Calculations on CrRhBr6 (C2) (at 300 K) with r²SCAN+U+rVV10 yield a κL of 4.2 W/m·K, a κL (isotopically pure) of 4.2 W/m·K, a lattice thermal conductivity including grain-boundary scattering (100 nm grains) of 2.8 W/m·K, a lattice thermal diffusivity of 2.8 mm²/s, a heat capacity at constant volume (Cv) of 1.50 MJ/(m³ K) and a specific-heat-weighted anharmonic phonon linewidth in percent of frequency of 0.86.